Calculations on NiCdF₆ (space group R3̄) (+1% uniaxial deformation along [0001]) with HSE06+BSE yield an energy of the lowest bright exciton of 2.977 eV. With HSE06+BSE, we obtain for SrNiSeO₆ (space group P312) (at 2 GPa) an energy of the lowest bright exciton of 2.255 eV.